Calculated properties

Crystal; Symmetry; Theory; Remark; Mixing enthalpy with respect to Pmn21 LaAlSe2 and Pmn21 LaAlS2 [meV atom⁻¹]
La2Al2SeS3; Pm; DFT (r2SCAN); doubtful: the cell and its end members may not have kept one structure; 9.460